First-principles data

We ran r2SCAN+U on monoclinic V₂Co₂MgO₈ (C2/m) and found that its volume per atom is 11.0 Å3/atom.